* CuSc2O in #160: r2SCAN-L cell volume V (hexagonal axes, Z = 3) 175.6 Å³
* AgNa2VSe4 in #121: PET-OMat-S+D3(BJ) (machine-learned potential) cell volume V (Z = 2) 378.0 Å³
* fcc iridium: r2SCAN, at 300 K with vibrations cell volume V 57.16 Å³, number of atoms in the cell 4, volume per atom 14.29 Å³
* MgAu2Ga in #225: LDA cell volume V 260.6 Å³, number of formula units Z 4
* MgSbTe in #156: r2SCAN+rVV10 cell volume V (78 atoms) 2521 Å³
* Mg2NiAu in #225: LDA cell volume V (16 atoms) 238.0 Å³
* ordered Ti0.25Zr0.75Pt in #47: EAM (force field) cell volume V 151.5 Å³, number of atoms in the cell 8, volume per atom 18.94 Å³
* Ti2AlN in P63/mmc: HSEsol cell volume V 101.1 Å³, number of atoms in the cell 8
* Fe3Rh2 in I4/mmm: r²SCAN cell volume V 130.8 Å³, number of formula units Z 2, volume per atom 13.08 Å³
* NiMnTe6 in #148: r²SCAN cell volume V (hexagonal axes, Z = 3) 615.4 Å³
* S in P3221: GGA-PBE (remark: doubtful) cell volume V 102.1 Å³, number of atoms in the cell 3, volume per atom 34.05 Å³
* TiTa2Te4 in #12: r²SCAN cell volume V (14 atoms) 342.3 Å³
* Ba2TlO3F in #129: GGA-PBEsol cell volume V (Z = 2) 253.4 Å³
* V5MoN6 in #187: GGA-PBEsol cell volume V (Z = 1) 103.7 Å³
* TiNbAu in #129: optB86b-vdW cell volume V 102.8 Å³, number of atoms in the cell 6
* FeAlF6 in #148: r2SCAN+U cell volume V (hexagonal axes) 279.4 Å³, number of formula units Z 3
* Ti2MoNi in #65: HISS cell volume V 115.9 Å³, number of formula units Z 2
* AgAu5In4Sb4 in #2: GGA-PBEsol cell volume V 328.5 Å³, number of formula units Z 1, volume per atom 23.46 Å³
* SrMgTl2 in #225: TPSS cell volume V (16 atoms) 456.0 Å³
* Ru2PtNi in #47: r²SCAN cell volume V (Z = 1) 53.35 Å³
* Y2AlN3 in #12: PET-OMAD-S (machine-learned potential) cell volume V 305.4 Å³, number of atoms in the cell 24
* Nb4V3Mo2 in P-3m1: GGA-PBEsol cell volume V (9 atoms) 139.6 Å³, volume per atom 15.52 Å³
* LiB2 in #191: r²SCAN cell volume V (3 atoms) 26.49 Å³
* Ti7NbC4 in #160: optB88-vdW cell volume V (hexagonal axes, Z = 3) 483.3 Å³
* HfMoTc in #63: r2SCAN+rVV10 cell volume V 413.5 Å³, number of atoms in the cell 24
* SbAsTeSe2 in #160: r2SCAN+rVV10 cell volume V (hexagonal axes, 15 atoms) 402.3 Å³
* MoNbN2 in #187: SevenNet-l3i5 (machine-learned potential) cell volume V 42.27 Å³, number of formula units Z 1, volume per atom 10.57 Å³
* strontium bromoiodide in #129: PBE+D3 cell volume V (Z = 2) 231.2 Å³
* Ni2ZnSn2Pb2 in Cm: r2SCAN+rVV10 cell volume V (14 atoms) 285.4 Å³
* ordered Zr0.5Ti0.5O2 in #109: GGA-PBEsol cell volume V (24 atoms) 278.9 Å³
* Cd5Cu in #123: r²SCAN cell volume V (6 atoms) 118.5 Å³
* RbSrLaTeO6 in #216: PET-OMAD-S (machine-learned potential) cell volume V 644.5 Å³, number of atoms in the cell 40